rock-salt sodium bromide by r²SCAN+rVV10 -> Bader volume averaged over Na sites 9.5 Å^3, Bader volume averaged over Br sites 41.8 Å^3
YMg<sub>4</sub>Au<sub>2</sub> [P4<sub>2</sub>/mnm, tetragonal] by DFT-r2SCAN -> bulk elastic modulus 58 GPa
CaYNi<sub>2</sub>In<sub>4</sub> [Amm2, orthorhombic] by DFT-r2SCAN -> width of the hyperbolic region 0.00 eV, average interband contribution to Im(ε) in the 800–2500 nm range 29
WCr [Imma, orthorhombic] by HISS+SOC -> theoretical band gap 0.00 eV
Ba<sub>3</sub>Sn<sub>2</sub>O<sub>5</sub>S<sub>2</sub> [I2<sub>1</sub>3, cubic] by r²SCAN+rVV10 -> V/N 22.1 Å3/atom
Ti<sub>2</sub>Ir<sub>3</sub>In<sub>2</sub> [R-3m, rhombohedral] by DFT-r2SCAN -> intensity reflection coefficient at 450 nm 50 %, intensity reflection coefficient at 550 nm 46 %, intensity reflection coefficient at 633 nm 47 %, intensity reflection coefficient at 650 nm 47 %
Ir<sub>2</sub>PtNi [I-4m2, tetragonal], (001)-plane biaxial strain: +1.5%, cell clamped out of plane by DFT-r2SCAN (remark: without LO-TO splitting) -> highest phonon wavenumber at q = 0 (without LO–TO splitting) 207 cm^-1
Ba3In2Bi4 [C2/m], +1% uniaxial strain along [001] by PET-OMAD-S (machine-learned potential) -> strain energy per atom 0.364 meV per atom, tension-positive uniaxial stress 0.280 GPa
SnV4S8 [F-43m], (110) surface, ending in S (out of VS) over half a plane of S, V (out of VS), SnV2S4, VS, 2 S, VS and SnV2S4 by DFT-r2SCAN -> isotropic part of the surface stress tensor (positive for tension) 0.5 N/m
V<sub>5</sub>Ge<sub>3</sub> [P6<sub>3</sub>/mcm, hexagonal] by DFT-r2SCAN -> Curie-Weiss temperature θ<sub>CW</sub> -624 K
a-SiAlON (33 at.% Si, 2.1 at.% Al, 56.5 at.% O and 8.4 at.% N) by r²SCAN+rVV10 (remark: a learned potential made the glass) -> Cahill–Pohl κ<sub>min</sub> at room temperature 1.2 W m⁻¹ K⁻¹, Cahill–Pohl κ<sub>min</sub>(T → ∞) 1.4 W m⁻¹ K⁻¹, P-wave velocity V<sub>P</sub> 6.55 km/s, shear sound velocity 3.89 km/s
BaSiBi2 [P4/mmm] by DFT-r2SCAN -> crystal density 7.17 g/cm³, E<sub>hull</sub> (compound itself excluded from the hull) 315 meV per atom, atomization energy per atom 3.10 eV atom⁻¹, Fermi-level density of states 0.72 per eV per atom